PET-MAD-S 1.6 (machine-learned potential) gives Heusler LiAg2In a cell volume V of 285.6 Å³ and a number of atoms in the cell of 16.
r²SCAN gives CaCo5Ge3 (Cmcm) a unit-cell volume of 528.8 Å³ and a number of formula units Z of 4.
PET-OMat-S (machine-learned potential) predicts that Sr2Ag3AlSn4 (P-4m2) has a volume of the conventional unit cell of 260.1 Å³ and a number of atoms in the cell of 10.
r²SCAN predicts that TaVC (P2/m) has a unit cell volume (Z = 2) of 73.86 Å³.
PBEsol predicts that Sn6Si5C (P3m1) has a unit cell volume (12 atoms) of 298.7 Å³ and a volume per atom of 24.89 Å³.
HSE06 gives Cs4Sn2Ge7 (Fmm2) a cell volume of 2049 Å³, a number of atoms in the cell of 52 and a volume per atom of 39.40 Å³.
AM05 gives AuGaTe2 (I-42d) a volume of the conventional unit cell (16 atoms) of 475.5 Å³.
optB86b-vdW gives Y6ZnAg (I4/mmm) a unit-cell volume of 435.6 Å³ and a number of formula units Z of 2.
r²SCAN gives Cr9FeB6 (I4/m) a unit cell volume of 291.5 Å³, a number of formula units Z of 2 and a volume per atom of 9.110 Å³.
MACE-MPA-0 (machine-learned potential) gives MnFePtNi5 (Immm) a unit cell volume of 383.5 Å³ and a number of formula units Z of 4.
LDA predicts that Pt5ZnSi (P4/mmm) has a conventional cell volume of 103.2 Å³ and a number of atoms in the cell of 7.
PBEsol gives PtAgCu2 (P2) a cell volume of 109.6 Å³ and a number of formula units Z of 2.